| Crystal | Space group | Method | Remark | Total magnetization per formula unit [Bohr magnetons] |
|---|---|---|---|---|
| HfN2 | No. 205 | r2SCAN meta-GGA | - | 0.00 |
| Cd2ZnTe2Se | Cmc21 | HSE06+D3 | - | 0.00 |
| TiVO4 | Cmmm | DFT-LDA | - | 0.99 |
| YCuTe2 | P2/m | r2SCAN meta-GGA | - | 0.00 |
| Fe2Ni3 | No. 12 | HSE06 hybrid DFT | - | 8.75 |
| Sr5Co2MoO10 | No. 139 | PBE+U | another spin order may be lower | 6.73 |
| Y2AgTe | No. 63 | r2SCAN+rVV10 | - | 0.00 |
| RhCo3 | No. 166 | AM05 | another spin order may be lower | 5.85 |
| monoclinic perovskite BiMnO3 | No. 15 | rev-vdW-DF2 | - | 4.0 |
| L12 FePt3 | Pm-3m | DFT (PBE) | not the ground state | 4.35 |
| GaHf6N4 | No. 63 | r2SCAN meta-GGA | - | 0.00 |
| VS2 | P63/mmc | DFT-LDA | - | 0.01 |
| TlCr2Cl6 | No. 11 | r2SCAN+U+rVV10 | - | 7.00 |
| VCrAs2 | No. 58 | r2SCAN meta-GGA | - | 0.00 |
| TeSe5 | No. 5 | r2SCAN meta-GGA | - | 0.00 |
| La2FeIr4Pb3 | No. 115 | optB88-vdW | another spin order may be lower | 2.94 |
| VFe5Ni6 | C2/m | r2SCAN meta-GGA | - | 15.77 |
| NaSb5S8 | No. 2 | r2SCAN+rVV10 | - | 0.00 |
| Ba6IrO2 | No. 12 | r2SCAN meta-GGA | the magnetic order is undecided | 0.53 |
| Cs2CdSe2 | No. 72 | HSE06 hybrid DFT | - | 0.00 |
| Ba2Mn2As2O | P63/mmc | r2SCAN+rVV10 | - | 0.00 |
| orthorhombic Fe3B | - | r2SCAN meta-GGA | - | 7.18 |
| CrFe5Ir2N2 | No. 139 | HSE06 hybrid DFT | doubtful; another spin order may be lower | 14.32 |
| Sb4Te4SeS | No. 166 | r2SCAN+rVV10 | - | 0.00 |